Simulation summary

PBEsol+D3 gives BiSb3 [R-3m] a volume of the conventional unit cell (hexagonal axes, Z = 6) of 731.5 Å³. DFT-PBEsol predicts that double perovskite Sr2AlNbO6 has a volume of the unit cell of 468.0 Å³ and a number of formula units Z of 4. MACE-MPA-0 (machine-learned potential) predicts that fcc Ti has a unit-cell volume of 69.56 Å³ and a number of atoms in the cell of 4. DFT-HSE06 predicts that GaAl4AsSb4 [R3m] has a volume of the conventional unit cell (hexagonal axes) of 842.2 Å³ and a number of formula units Z of 3. PET-OMAD-S (machine-learned potential) gives InB3N4 [Amm2] a cell volume V of 155.5 Å³ and a number of formula units Z of 2. DFT-PBEsol gives Rb2PbSe2 [Ibam] a unit-cell volume (20 atoms) of 774.8 Å³. PBE+D3(BJ) predicts that CdSn2ZnO4 [I4mm] has a volume of the unit cell of 272.3 Å³ and a number of formula units Z of 2. DFT-r2SCAN gives LiZrPtGa [F-43m] a unit cell volume (Z = 4) of 250.9 Å³. DFT-PBEsol predicts that Ir3AgCu2Al2 [Pmmm] has a unit-cell volume (Z = 1) of 107.0 Å³. MACE-MPA-0 (machine-learned potential) gives ZnAl2SiO6 [I4/m] a volume of the unit cell of 212.6 Å³ and a number of formula units Z of 2. DFT-r2SCAN gives BaAg2Au [R3m] a conventional cell volume (hexagonal axes, 12 atoms) of 322.3 Å³ and a volume per atom of 26.86 Å³. BEEF-vdW gives cubic perovskite BaSnO3 a volume of the conventional unit cell (Z = 1) of 73.64 Å³. rVV10 gives CuSeF [C2/m] a volume of the conventional unit cell of 208.4 Å³, a number of formula units Z of 4 and a volume per atom of 17.36 Å³. DFT (LDA) gives Cu2SnGeO6 [R3] a unit cell volume (hexagonal axes, 30 atoms) of 304.9 Å³ and a volume per atom of 10.16 Å³. DFT (LDA) predicts that Cs3Sr [Pm-3m] has a conventional cell volume (Z = 1) of 311.2 Å³. r²SCAN+rVV10 gives ScSAt [Pmmn] a unit-cell volume of 184.6 Å³, a number of atoms in the cell of 6 and a volume per atom of 30.77 Å³. DFT-PBEsol gives ZrPtIn [F-43m] a unit-cell volume of 257.9 Å³ and a number of formula units Z of 4. HSE12s predicts that MgLuCu3Ag [R3m] has a volume of the unit cell (hexagonal axes) of 304.5 Å³, a number of formula units Z of 3 and a volume per atom of 16.91 Å³. DFT (LDA) gives SrMnPb [P4/nmm] (remark: not the ground state) a unit-cell volume of 157.2 Å³, a number of formula units Z of 2 and a volume per atom of 26.20 Å³. DFT-PBEsol gives MnV5B8 [C2] a cell volume V of 229.5 Å³ and a number of formula units Z of 2. DFT-r2SCAN predicts that NaCl-type SnTe has a volume of the unit cell of 259.4 Å³ and a number of atoms in the cell of 8. SevenNet-l3i5 (machine-learned potential) predicts that Li4CaN2 [I41/amd] has a volume of the unit cell (Z = 4) of 364.5 Å³. DFT-r2SCAN predicts that CaAl2O4 [P63] has a volume of the unit cell of 536.3 Å³ and a number of formula units Z of 6. r²SCAN+rVV10 gives CuSbTe2 [P3m1] a unit cell volume of 112.1 Å³ and a number of formula units Z of 1. r²SCAN+rVV10 predicts that RbNa2SmI6 [R3] has a volume of the conventional unit cell (hexagonal axes) of 1258 Å³ and a number of formula units Z of 3. r²SCANh gives Li2Nb4O11 [C2/c] a unit cell volume of 814.0 Å³, a number of formula units Z of 4 and a volume per atom of 11.97 Å³. DFT-r2SCAN predicts that MgBe4SSe4 [R3m] has a unit cell volume (hexagonal axes, 30 atoms) of 548.2 Å³. DFT-PBEsol gives tetragonal Mn3Ge (remark: not the ground state) a unit cell volume of 92.08 Å³ and a number of atoms in the cell of 8. DFT-PBEsol predicts that Ta2V2C3N [Fmm2] has a unit cell volume (Z = 4) of 321.7 Å³. DFT-r2SCAN predicts that In3AlB8 [P6/mmm] has a volume of the unit cell of 137.9 Å³, a number of formula units Z of 1 and a volume per atom of 11.49 Å³. PBE+D3(BJ) gives WSSe [R3m] a conventional cell volume (hexagonal axes) of 167.2 Å³ and a number of formula units Z of 3. DFT-HSE06 gives Co2P5O16 [P2/c] a conventional cell volume (Z = 2) of 646.3 Å³.